## TaMn2Pt (P4/mmm)
r²SCAN results
avg. Bader charge (Ta): 0.87 e
avg. Bader charge (Mn): 0.36 e
avg. Bader charge (Pt): -1.58 e

## KC2N2Br (C2/m)
AM05 results
cell volume per atom: 25.8 Å^3/atom